DFT results

YPt₅As [P4/mmm, no. 123] by r²SCAN → formation energy relative to the convex hull 0.0 meV per atom, cohesive energy 5.83 eV atom⁻¹, density of states at the Fermi level 0.25 per eV per atom, bare electronic specific heat coefficient γ 4.13 mJ/(mol K²), mass density 15.89 g/cm^3, DFT+SOC formation energy -0.722 eV atom⁻¹
Y₂Co₅GaB₂ [P4/mbm, no. 127] by r²SCAN → formation energy relative to the convex hull 141 meV per atom, cohesive energy 4.98 eV atom⁻¹, density of states at the Fermi level 0.29 per eV per atom, bare electronic specific heat coefficient γ 6.8 mJ/(mol K²), mass density 7.63 g/cm^3
Ba2BiAs2 [Cmmm] by r2SCAN+rVV10 → formation energy relative to the convex hull 57 meV per atom, cohesive energy 3.66 eV atom⁻¹, density of states at the Fermi level 0.35 per eV per atom, bare electronic specific heat coefficient γ 4.15 mJ/(mol K²), mass density 6.60 g/cm^3, DFT+SOC formation energy -1.046 eV atom⁻¹
Ti6C4As [Cmcm] by r²SCAN → formation energy relative to the convex hull 0.0 meV per atom, cohesive energy 6.61 eV atom⁻¹, density of states at the Fermi level 0.22 per eV per atom, bare electronic specific heat coefficient γ 5.6 mJ/(mol K²), mass density 5.21 g/cm^3